Crystal, Symmetry, Functional, Remark, Result
GaAl6P7, I-4m2, PBEsol, -, direction-averaged hole mass mh (harmonic mean) 0.331 m_0; Hill shear modulus 46.64 GPa; aggregate Young's modulus Y (VRH) 118.6 GPa; c11 158.3 GPa; c12 36.58 GPa
TlNaCdS2, P2/c, GW (G0W0 from r²SCAN), -, calculated smallest direct gap 2.740 eV
ZnGaAlSe4, I-4, r²SCAN, -, mh* (ab plane) 0.92 m_0; effective hole mass along the crystallographic c axis 0.93 m_0
Ag3SnF7, Cm, r²SCAN, without LO-TO splitting, maximum zone-center phonon frequency (no LO-TO splitting) 538 cm^-1